Calculated properties

O₆Si₂Zr [P-31m] by LDA -> bulk modulus B0 272 GPa